1. Hf2CrMn (Fm-3m), -1% uniaxial strain along [111]: HSE density of electronic states g(E) within roughly 0.2 eV on either side of the Fermi level 0.280 states/eV per atom, near-EF spin polarization -65.14 %, maximum local spin moment 3.220 μB